Calculated properties

Calculations on NiAuSn (space group Pnma) with r2SCAN yield a ρλ along the worst axis of 17.4 ×10⁻¹⁶ Ω m².
Calculations on TaNbW (space group Fmm2) with r2SCAN yield a ρλ along the worst axis of 6.81 ×10⁻¹⁶ Ω m².
With r2SCAN, we obtain for Zr₇Co₂Au₂ (space group Imm2) a ρλ along the worst axis of 47.7 ×10⁻¹⁶ Ω m².
With r2SCAN, we obtain for Er₃Co₂Ge₄ (space group C2/m) a ρλ along the worst axis of 45.2 ×10⁻¹⁶ Ω m².
With r2SCAN, we obtain for ScHfNi₂Sb₂ (space group I4̄2d) a ρλ along the worst axis of 20.0 ×10⁻¹⁶ Ω m².
Calculations on MnRhSe₄ (space group P2/m) with r²SCAN+rVV10 yield a ρλ along the worst axis of 40.1 ×10⁻¹⁶ Ω m².
With r2SCAN, we obtain for Zn₈Ga₂Al (space group C2/m) a ρλ along the worst axis of 13.8 ×10⁻¹⁶ Ω m².
Calculations on Ta₅Tc₄Os (space group P4/mmm) with r2SCAN yield a ρλ along the worst axis of 26.0 ×10⁻¹⁶ Ω m².